DFT results

Cr2CsF6 (space group #19) by r²SCAN+U → unit-cell volume 650.2 Å³, number of formula units Z 4
Ge5Te6 (space group #166) by rev-vdW-DF2 → unit-cell volume (hexagonal axes) 904.2 Å³, number of atoms in the cell 33
Al8Ga (space group #139) by r²SCAN → unit-cell volume (18 atoms) 288.2 Å³
In5AlCu2P4S4 (space group #121) by HSE06 → unit-cell volume 730.5 Å³, number of formula units Z 2